r2SCAN meta-GGA predicts that monoclinic CsAu(NH₃) (C2/c) has a modulus of elasticity in shear of 5.9 GPa, a Young's modulus (Y) of 15.7 GPa, a transverse contraction ratio of 0.32, a mass density of 5.33 g/cm^3, a bulk modulus B of 14.4 GPa and a universal anisotropy factor AU of 0.79.
r2SCAN+U+rVV10 predicts that MnI2 (P-3m1) has a modulus of elasticity in shear of 10.8 GPa, a Young's modulus (Y) of 27.2 GPa, a transverse contraction ratio of 0.26, a mass density of 5.04 g/cm^3, a bulk modulus B of 17.5 GPa and a universal anisotropy factor AU of 1.9. In the lab, it shows a density of 5.01 g/cm³ (CdI2 type, from X-ray lattice parameters, X-ray diffraction).
r2SCAN meta-GGA gives orthorhombic YNiGa₄ (Cmcm) a modulus of elasticity in shear of 52.5 GPa, a Young's modulus (Y) of 134 GPa, a transverse contraction ratio of 0.27, a mass density of 7.02 g/cm^3, a bulk modulus B of 97.7 GPa and a universal anisotropy factor AU of 0.25.
r2SCAN meta-GGA gives rhombohedral Ba₃Ru₂O₉ (R3̄c) a modulus of elasticity in shear of 31 GPa and a Young's modulus (Y) of 83 GPa.
r2SCAN meta-GGA predicts that Ti2NbGa3 (Cmmm) has a modulus of elasticity in shear of 75.4 GPa, a Young's modulus (Y) of 191 GPa, a transverse contraction ratio of 0.27, a mass density of 7.02 g/cm^3, a bulk modulus B of 139 GPa and a universal anisotropy factor AU of 1.2.
r2SCAN+U predicts that triclinic CoMn₂(PO₄)₃ (P1̄) has a modulus of elasticity in shear of 58.5 GPa, a Young's modulus (Y) of 155 GPa, a transverse contraction ratio of 0.32, a mass density of 3.57 g/cm^3, a bulk modulus B of 143 GPa and a universal anisotropy factor AU of 0.37.
DFT-LDA gives hexagonal Nb₂OsAl₃ (P6₃/mmc) a modulus of elasticity in shear of 103 GPa and a Young's modulus (Y) of 263 GPa.
r2SCAN meta-GGA predicts that Sr2Ag7Al3 (P2/m) has a modulus of elasticity in shear of 32.5 GPa, a Young's modulus (Y) of 84.6 GPa, a transverse contraction ratio of 0.30, a mass density of 6.71 g/cm^3, a bulk modulus B of 70.7 GPa and a universal anisotropy factor AU of 0.10.
r2SCAN meta-GGA predicts that hexagonal CrNiP (P6̄2m) has a modulus of elasticity in shear of 92.8 GPa, a Young's modulus (Y) of 234 GPa, a transverse contraction ratio of 0.26, a mass density of 6.57 g/cm^3, a bulk modulus B of 164 GPa and a universal anisotropy factor AU of 0.04.
r2SCAN meta-GGA gives tetragonal NiRu₃Ir₁₂ (P4/mmm) a modulus of elasticity in shear of 224 GPa, a Young's modulus (Y) of 555 GPa, a transverse contraction ratio of 0.24, a mass density of 19.9 g/cm^3, a bulk modulus B of 355 GPa and a universal anisotropy factor AU of 0.20.
r2SCAN meta-GGA predicts that tetragonal La₂Rh₄GaSb₃ (P4̄m2) has a modulus of elasticity in shear of 36.7 GPa, a Young's modulus (Y) of 100 GPa, a transverse contraction ratio of 0.37, a mass density of 8.90 g/cm^3, a bulk modulus B of 124 GPa and a universal anisotropy factor AU of 0.81.
r2SCAN+U gives triclinic MgV₂O₄ (P1) a modulus of elasticity in shear of 70.8 GPa, a Young's modulus (Y) of 188 GPa, a transverse contraction ratio of 0.32, a mass density of 4.22 g/cm^3, a bulk modulus B of 178 GPa and a universal anisotropy factor AU of 0.45. Measurements on MgV2O4 (spinel, Fd-3m) find a density of 4.246 g/cm³ (X-ray density).